compound, space group, system, functional, remark, result
La2Ni3AgSb4, P-4m2, 121Sb Mössbauer spectrum, r²SCAN, -, average Mössbauer isomer shift (IS) referenced to InSb 1.12 mm/s
Li4PaS5, I4/m, -, r²SCAN, -, magnetization 0.062 T; spin polarisation at the Fermi level -80 %
FeAsTe, P21/c, "(010) surface, 6.0 Å film", HSEsol, -, surface electron affinity χ 4.60 eV
GaLa3, P2_1/m, -, r²SCAN, -, "CIELAB lightness L* 85; CIELAB red-green coordinate a* -1; CIELAB yellow-blue coordinate b* 0.00; CIE 1976 a,b chroma 1"
AuBi2As, R3m, -, r²SCAN+rVV10, -, "CIELAB lightness L* 90; CIELAB red-green coordinate a* 1; CIELAB yellow-blue coordinate b* -1; CIE 1976 a,b chroma 2"
ThNCl, P4/nmm, -, r²SCAN, -, N NQCC (absolute value) 0.250 MHz; highest ν_NQR(N) 0.187 MHz; main component Vzz of the EFG tensor at Cl -0.30 ×10²¹ V/m²; asymmetry parameter η of the Cl EFG tensor 0.00; Cl NQCC (absolute value) 0.600 MHz; highest ν_NQR(Cl) 0.300 MHz
"Ag(110) (Fm-3m)/Cu3NbS4(110) (P-43m) stack, fit 3", -, -, r²SCAN+rVV10, -, shortest film–substrate distance 2.43 Å; interface dipole -0.285 eV
CdZnInOF5, Pc, -, r²SCAN+rVV10, -, average volume per atom 13.2 Å3/atom
V3HfCN3, Amm2, in the HfNb3CN3 lattice, HSE, -, electronic DOS in a window of about ±0.2 eV centered on the Fermi energy 0.237 states/eV per atom
La2Sc2CBi2, I4/mmm, -, r²SCAN+rVV10, -, ρλ product along the least favorable axis 29.6 ×10⁻¹⁶ Ω m²; degree of spin polarization of the current 8 %
Cu2SrSi, P6_3/mmc, -, GGA-PBEsol, -, bulk modulus B0 70 GPa
hexagonal WC, -, "carbon vacancy hopping, path: the easiest", r²SCAN on a learned potential's paths, -, activation energy for migration 3.72 eV
BiInNb6, Pm-3, -, HSE, -, electronic DOS in a window of about ±0.4 eV centered on the Fermi energy 0.892 states/eV per atom; mixing enthalpy with respect to Pm-3n Nb3In and Pm-3n Nb3Bi 2.916 meV atom⁻¹
ZnPdRhZr, F-43m, -, r²SCAN, -, density of states at the Fermi energy 0.63 per eV per atom
Ca3SeO6, R-3, evaluated at temperature T = 600 K, r²SCAN, -, lattice component of thermal conductivity (κl) 4.4 W m-1 K-1; κL (isotopically pure) 4.4 W m-1 K-1; lattice thermal conductivity κL for 100 nm grains 3.4 W m-1 K-1; phonon thermal diffusivity 1.5 mm²/s; volumetric heat capacity at constant volume 2.93 MJ/(m³ K); heat-capacity-weighted anharmonic linewidth (% of frequency) 3.4
ZnSiF6, R-3, evaluated at temperature T = 600 K, r²SCAN, -, cutoff frequency for 50% of the phonon heat transport 62 1/cm; cutoff frequency for 90% of the phonon heat transport 402 1/cm
MgBr2 on Bi2Se3, -, -, HSE06 with r²SCAN's spin-orbit shift, -, theoretical energy gap of Bi2Se3 0.915 eV; theoretical energy gap of MgBr2 5.90 eV
ordered Mg0.5Hg0.5Se, P-4m2, "chromium at the magnesium position, under the most favorable growth conditions for the defect", r²SCAN+rVV10 with HSE06 band edges, further charges may be stable, charge-state +3 formation energy (EF at the VB maximum) 0.30 eV; charge-state +2 formation energy (EF at the VB maximum) -0.06 eV; charge-state +1 formation energy (EF at the VB maximum) 0.26 eV; charge-state 0 formation energy (EF at the VB maximum) 1.15 eV; charge-state -1 formation energy (EF at the VB maximum) 3.11 eV
stannite Cu2CdSiTe4, I-42m, -1.2% biaxial strain in the (110) plane, GGA-PBEsol, -, electron band mass 0.17 m₀
hexagonal Y2O2S, P-3m1, oxygen-on-sulfur antisite defect, HSE, -, (0/−1) CTL above the VBM 4.14 eV; (0/−1) CTL below the CBM 0.00 eV
Sr2PdIn7, P-4m2, -, r²SCAN, -, main component Vzz of the EFG tensor at Sr -1.95 ×10²¹ V/m²; asymmetry parameter η of the Sr EFG tensor 0.59; Sr NQCC (absolute value) 14.4 MHz; highest ν_NQR(Sr) 2.33 MHz; main component Vzz of the EFG tensor at Pd -1.29 ×10²¹ V/m²; asymmetry parameter η of the Pd EFG tensor 0.00
Al2Cs2As2O7, Imm2, -, r²SCAN, -, average frequency weighted by the Cs partial VDOS 57 1/cm; average frequency weighted by the Al partial VDOS 479 1/cm; average frequency weighted by the As partial VDOS 237 1/cm; average frequency weighted by the O partial VDOS 448 1/cm
chalcopyrite CuBSe2, -, -, "derived from AMSET without the carriers' screening of phonons (r²SCAN's bands fitted to HSE06's, with spin-orbit coupling), and from the phonons' Boltzmann equation (r²SCAN)", -, "ZT_max (p-type, T = 600 K, κph scaled from 300 K) 0.253"
Co2Pt2SiGe, P4mm, -, SevenNet-l3i5 (machine-learned potential), -, second-order elastic constant C44 12.23 GPa; polycrystalline Poisson's ratio ν (Hill average) 0.432
Ag3PtY4, P4/mmm, -, r²SCAN, -, N_4d(EF) of Y in states/(eV·Y atom) 0.78; N_5d(EF) of Pt in states/(eV·Pt atom) 0.22; N_4d(EF) of Ag in states/(eV·Ag atom) 0.064
TaIrSr2O6, Fm-3m, -, r²SCAN, -, highest ν_NQR(O) 1.35 MHz
In3AuAs2Te2, P-4m2, in the AgIn3As2Te2 lattice, r²SCAN, -, lowest zone-center optical phonon frequency (negative if imaginary) 16.04 1/cm
CuAu-ordered GaAlAs2, P-4m2, -, B1WC, doubtful: it includes the strain energy of another functional's geometry, ΔE relative to R3m 2.01 meV atom⁻¹
AgCd2AlTe4, I-42m, -, r²SCAN with spin-orbit coupling, -, "spin-orbit split-off energy ΔSO (r2SCAN) 0.708 eV; spin splitting at the top of the valence band with the r2SCAN meta-GGA 13 meV; linear spin-splitting coefficient at the valence band maximum (r2SCAN) 0.29 eV Å; r2SCAN Rashba fraction of the VBM spin texture 0.00 %; uniaxial share of the spin texture around the valence band maximum, calculated with r2SCAN 50 %"
TaRuBaO6, P312, -, r²SCAN, -, bulk modulus B0 98 GPa
BiSn5Sb4, Fmmm, -, r²SCAN, -, electronic DOS in a window of about ±0.4 eV centered on the Fermi energy 0.477 states/eV per atom
Cs5InCl6, C2/m, -, r²SCAN+rVV10, -, hole effective mass along a direction 2° from [10−1] 4.0 m₀; hole effective mass along a direction 2° from [101] 18 m₀; hole effective mass along the b axis 38 m₀